Simulation summary

At the r2SCAN level, the (101) surface of Ni2Pt8Cu3Zn2Al (P4/mmm) (remark: on the NiPt4CuZnAl side of (101), O next to Al, H to Pt) shows a barrier to splitting adsorbed H2O in r2SCAN of 0.51 eV and a transition-state energy for splitting H2O in r2SCAN of -0.12 eV.